Computed values

ZnGa3 (P4/mmm) by DFT-r2SCAN -> unscreened Drude ħω_p 11.99 eV, lowest principal unscreened plasma frequency 11.49 eV, lowest plasmon excitation energy 13.53 eV, plasmonic quality factor −ε1/ε2 at 633 nm 2.4, solar absorptance of an opaque sample 9 %, light transmittance τv of a 10 nm layer 10 %